## Ge4Se9 (Pca21), O on Se's site, site 4a at 0.15 0.3 0.09, in the growth that favours it most
r²SCAN+rVV10 with HSE06 band edges results
remark: further charges may be stable
formation energy for E$_{F}$ in the middle of the band gap: 0.64 eV

## TiSnO3 (P21/m), Ti vacancy, in the growth that favours it most
r²SCAN+rVV10 with HSE06 band edges results
remark: further charges may be stable
formation energy for E$_{F}$ in the middle of the band gap: 1.42 eV

## CdAl4Sb4S (R3m), interstitial H, in the growth that favours it most
r²SCAN+rVV10 with HSE06 band edges results
formation energy for E$_{F}$ in the middle of the band gap: 1.57 eV

## Ba2MgSi2O7 (C2/c), Mg vacancy, in the growth that favours it most
r²SCAN with HSE06 band edges results
formation energy for E$_{F}$ in the middle of the band gap: 2.30 eV

## ScAl$_{7}$N$_{8}$ (No. 8), Zr substituting for Sc, at the allowed chemical potentials that minimize its formation energy
r²SCAN with HSE06 band edges results
remark: further charges may be stable
formation energy for E$_{F}$ in the middle of the band gap: 0.39 eV

## spinel CdSc$_{2}$Se$_{4}$, F substituting for Se, at the allowed chemical potentials that minimize its formation energy
r²SCAN+rVV10 with HSE06 band edges results
formation energy for E$_{F}$ in the middle of the band gap: 0.80 eV

## BaMg$_{2}$Bi$_{2}$ (No. 164), Er substituting for Ba, at the allowed chemical potentials that minimize its formation energy
r²SCAN+rVV10 with HSE06 band edges results
formation energy for E$_{F}$ in the middle of the band gap: 0.46 eV

## Ag2W2O7 (P-1), Ag vacancy, site 2i at 0.22 0.83 0.54, in equilibrium with the phases into which the crystal would decompose
r²SCAN with HSE06 band edges results
remark: further charges may be stable
formation energy for E$_{F}$ in the middle of the band gap: 0.63 eV

## Ba$_{4}$Nb$_{2}$TeO$_{12}$ (No. 160), Dy substituting for Ba, 3a site (0, 0, 0), most favorable growth conditions for the defect
r²SCAN with HSE06 band edges results
formation energy for E$_{F}$ in the middle of the band gap: 0.93 eV

## Cd$_{2}$Si$_{2}$AsP$_{3}$ (No. 5), P vacancy, growth environment most conducive to this defect, lattice site 4c (0.25, 0.24, 0.3)
r²SCAN with HSE06 band edges results
remark: further charges may be stable
formation energy for E$_{F}$ in the middle of the band gap: 2.34 eV

## SrMg$_{2}$Bi$_{2}$ (No. 164), Sr interstitial, at the allowed chemical potentials that minimize its formation energy
r²SCAN+rVV10 with HSE06 band edges results
remark: further charges may be stable
formation energy for E$_{F}$ in the middle of the band gap: 1.21 eV

## SrY2F8 (C2/m), F vacancy, site 8j at 0.19 0.14 0.57, in the growth that favours it most
r²SCAN with HSE06 band edges results
remark: further charges may be stable
formation energy for E$_{F}$ in the middle of the band gap: -1.96 eV

## SrAg$_{2}$SiS$_{4}$ (No. 23), P substituting for Si, at the allowed chemical potentials that minimize its formation energy
r²SCAN with HSE06 band edges results
remark: further charges may be stable
formation energy for E$_{F}$ in the middle of the band gap: 1.39 eV

## HgInAsSe (No. 160), Hg on the In site, at the allowed chemical potentials that minimize its formation energy
r²SCAN+rVV10 with HSE06 band edges results
formation energy for E$_{F}$ in the middle of the band gap: 1.02 eV

## IrSiS (P21/c), Cl on S's site, in the growth that favours it most
r²SCAN with HSE06 band edges results
remark: further charges may be stable
formation energy for E$_{F}$ in the middle of the band gap: 1.82 eV

## SrCaSn (No. 62), Li substituting for Ca, at the allowed chemical potentials that minimize its formation energy
r²SCAN with HSE06 band edges results
formation energy for E$_{F}$ in the middle of the band gap: 0.16 eV